r2SCAN+rVV10 gives monoclinic C₂H₁₂BI₃N₂ (space group P2₁/m) an elastic constant (C44) of 1.4 GPa, an elastic constant (C55) of 10.6 GPa, an elastic constant (C66) of 3.3 GPa, an elastic constant (C15) of -1.6 GPa, an elastic constant (C25) of 1.8 GPa and an elastic constant (C35) of -9.1 GPa.
r2SCAN+rVV10 gives monoclinic MgGeS₃ (space group P2₁/c) an elastic constant (C46) of -1.0 GPa.